{"formula": "CuMnIn2Se4", "sg": "I-42m, No. 121", "xc": "DFT-HSE06", "calculated bandgap [eV]": 0.00}
{"formula": "YMn2Si2", "sg": "Fmmm, No. 69", "xc": "HISS", "calculated bandgap [eV]": 0.00}